DFT results

compound, space group, functional, remark, lowest optical phonon frequency at Γ (imaginary shown as negative) [cm-1]
YScN₂, P3m1, MACE-MPA-0 (machine-learned potential), doubtful, 45.77